CoPt$_3$Ni$_2$V$_3$ in Imm2, #44
functional: PBEsol+DMFT
electronic heat capacity coefficient γ: 41.679 mJ/(mol K²)

IrCoAl$_2$ in P4/mmm, #123, (110) slab, 6.2 Å thin film
functional: PBEsol+DMFT
electronic heat capacity coefficient γ: 11.356 mJ/(mol K²)

MgV$_2$Se$_4$ in C2/m, #12
functional: PBEsol+DMFT
electronic heat capacity coefficient γ: 30.996 mJ/(mol K²)

V$_6$N in P$\bar{3}$1m, #162
functional: PBEsol+DMFT
electronic heat capacity coefficient γ: 31.766 mJ/(mol K²)

Ta$_3$Ni in Pm$\bar{3}$n, #223, in the unit cell of Ta$_3$Ru
functional: PBEsol+DMFT
electronic heat capacity coefficient γ: 8.384 mJ/(mol K²)

VAu3 in P4/mmm
functional: PBEsol+DMFT
remark: not the ground state
electronic heat capacity coefficient γ: 22.992 mJ/(mol K²)

CrPt$_4$ in I4/m, #87, in the unit cell of CrRh$_4$
functional: PBEsol+DMFT
electronic heat capacity coefficient γ: 22.815 mJ/(mol K²)

TaRh in P4/nmm, #129
functional: PBEsol+DMFT
electronic heat capacity coefficient γ: 4.254 mJ/(mol K²)